Calculated properties

[PBEsol] Cr2GaC (chromium gallium carbide) [R3m]: cell volume (hexagonal axes) = 128.7 Å³, number of atoms in the cell = 12, volume per atom = 10.73 Å³
[r2SCAN] Cu2 Sr1 Zn4 [I4/mmm]: cell volume (14 atoms) = 226.1 Å³
[r2SCAN] MoAu5 [P-62m]: cell volume (Z = 1) = 103.2 Å³
[r2SCAN] Al1 Cl4 F4 Rb2 Sc1 [I4/mmm]: cell volume = 506.1 Å³, number of atoms in the cell = 24
[r2SCAN] C1 Hf1 Mg1 Zr2 [P4/mmm]: cell volume = 95.55 Å³, number of formula units Z = 1
[PBEsol] Ir2 O8 Ru1 Ti1 [Imm2]: cell volume = 251.3 Å³, number of atoms in the cell = 24, volume per atom = 10.47 Å³
[PET-OMAD-S (machine-learned potential)] Al1 As3 Ga1 In1 [Cm]: cell volume = 293.9 Å³, number of formula units Z = 2
[r2SCAN] L12 UIr3: cell volume (Z = 1) = 65.40 Å³
[r2SCAN] BaPb(CO3)2 [C2/c]: cell volume = 600.0 Å³, number of formula units Z = 4
[GFN1-xTB (tight binding)] C4 Si3 W1 [P3m1]: cell volume = 94.87 Å³, number of formula units Z = 1
[r2SCAN+U] Cu1 Mg4 O5 [C2/m]: cell volume (Z = 6) = 564.6 Å³
[r2SCAN] Er20 Pt54 Rh1 Ru5 [I4]: cell volume (160 atoms) = 2674 Å³
[r2SCAN] O9 Si4 Sr1 [Pbcm]: cell volume (Z = 4) = 782.9 Å³
[r2SCAN+rVV10] Np2 Se6 Tl3 Y1 [C2/m]: cell volume = 709.7 Å³, number of formula units Z = 2
[r2SCAN] Cu2 Pb1 Te3 [Cm]: cell volume = 357.4 Å³, number of atoms in the cell = 12, volume per atom = 29.78 Å³
[BEEF-vdW] ScRh3 [Pm-3m]: cell volume (Z = 1) = 61.34 Å³, volume per atom = 15.33 Å³
[r2SCAN] hexagonal zinc metatitanate: cell volume (hexagonal axes, Z = 6) = 309.0 Å³
[LDA] As1 Br1 Mg2 [R-3m]: cell volume (hexagonal axes, Z = 3) = 265.9 Å³
[r2SCAN] As1 Ca1 I1 [P2_1/m]: cell volume = 181.4 Å³, number of atoms in the cell = 6, volume per atom = 30.23 Å³
[r2SCAN+rVV10] AlSbCl8 [Cmcm]: cell volume = 1095 Å³, number of atoms in the cell = 40
[r2SCAN+U] Fe1 Mo1 O3 [R32]: cell volume (hexagonal axes) = 664.2 Å³, number of formula units Z = 12
[PBEsol] Ni1 Ta3 [Pm-3n]: cell volume = 128.2 Å³, number of formula units Z = 2
[r2SCAN] Hf4Ru3Rh [Pmmm]: cell volume = 135.4 Å³, number of atoms in the cell = 8, volume per atom = 16.92 Å³
[r2SCAN] K3AlZrBr10 [P1]: cell volume = 1114 Å³, number of formula units Z = 2